Calculated properties

[r²SCAN] TiCo3Al2 [P4/mmm] (remark: doubtful): lowest optical phonon at the zone centre (negative if imaginary) = 152.0 cm⁻¹
[r2SCAN+D3(BJ)] SrCdAsI [R-3m], biaxially strained by +2% in the (0001) plane, cell otherwise fixed: lowest optical phonon at the zone centre (negative if imaginary) = 27.77 cm⁻¹
[r²SCAN] Sc2S2Te [Immm]: lowest optical phonon at the zone centre (negative if imaginary) = 54.81 cm⁻¹, mean electronic relative permittivity = 8.695, long-wavelength refractive index (mean over directions) = 2.949
[r²SCAN] trinickel aluminide [Fm-3m]: lowest optical phonon at the zone centre (negative if imaginary) = 193.5 cm⁻¹
[PET-OMat-S (machine-learned potential)] Ti2HfZn [I4/mmm]: lowest optical phonon at the zone centre (negative if imaginary) = 124.3 cm⁻¹
[PBEsol] ZnSiSe3 [R-3]: lowest optical phonon at the zone centre (negative if imaginary) = 56.38 cm⁻¹
[r²SCAN] Sc2AlN3 [Immm], -0.5% uniaxial strain along [001]: lowest optical phonon at the zone centre (negative if imaginary) = -58.33 cm⁻¹
[r²SCAN] BaSr2Mg2O5 [C2/m]: lowest optical phonon at the zone centre (negative if imaginary) = -163.0 cm⁻¹, mean electronic relative permittivity = 3.656, long-wavelength refractive index (mean over directions) = 1.912
[PET-OMat-S (machine-learned potential)] magnesium germanium nitride [P6_3/mmc]: lowest optical phonon at the zone centre (negative if imaginary) = -155.1 cm⁻¹
[PET-OMAD-S (machine-learned potential)] LaPdPb2 [Cmcm]: lowest optical phonon at the zone centre (negative if imaginary) = -53.28 cm⁻¹
[PBEsol] Mo2NbIr [P4_2/mmc]: lowest optical phonon at the zone centre (negative if imaginary) = 67.06 cm⁻¹
[MACE-MPA-0 (machine-learned potential)] MgCu2GeO4 [I-4]: lowest optical phonon at the zone centre (negative if imaginary) = -42.32 cm⁻¹
[PET-OMat-S+D3(BJ) (machine-learned potential)] ordered Cs0.5Rb0.5PbI3 [Pmn2_1]: lowest optical phonon at the zone centre (negative if imaginary) = 17.59 cm⁻¹
[PET-OMAD-S (machine-learned potential)] MgS2 [Pnnm]: lowest optical phonon at the zone centre (negative if imaginary) = 79.99 cm⁻¹, mean lattice thermal conductivity at 300 K = 8.871 W/(m K), mean lattice thermal conductivity at 300 K with a single isotope of each element = 9.012 W/(m K)
[r²SCAN] Ru2CuAl3 [Cmmm], under 7.5 GPa pressure: lowest optical phonon at the zone centre (negative if imaginary) = 149.8 cm⁻¹
[SevenNet-0 (machine-learned potential)] Nb3W2V [P4/mmm]: lowest optical phonon at the zone centre (negative if imaginary) = 53.92 cm⁻¹
[PET-OMat-S (machine-learned potential)] TaPtAl [I4mm]: lowest optical phonon at the zone centre (negative if imaginary) = 101.7 cm⁻¹
[PET-MAD-S 1.6 (machine-learned potential)] Ba4Au3 [P-1]: lowest optical phonon at the zone centre (negative if imaginary) = 32.76 cm⁻¹
[r²SCAN] ZrAuCd2 [P4/mmm]: lowest optical phonon at the zone centre (negative if imaginary) = 62.65 cm⁻¹
[HSE06] KTaO3 [Pm-3m], +2.4% shear strain between [001] and [110]: lowest optical phonon at the zone centre (negative if imaginary) = -52.93 cm⁻¹
[HSE06] CsRb2Ir3Te6 [Cm]: lowest optical phonon at the zone centre (negative if imaginary) = 53.57 cm⁻¹
[PET-OMat-S (machine-learned potential)] ordered Ge0.625Si0.375 [Cm], under biaxial strain of +2% in the (010) plane: lowest optical phonon at the zone centre (negative if imaginary) = 73.38 cm⁻¹
[HSE06] Ca2HgCuP2 [P-6m2]: lowest optical phonon at the zone centre (negative if imaginary) = -150.2 cm⁻¹
[SevenNet-l3i5 (machine-learned potential)] Sr2Pd3ZnGe4 [P-4m2]: lowest optical phonon at the zone centre (negative if imaginary) = 23.40 cm⁻¹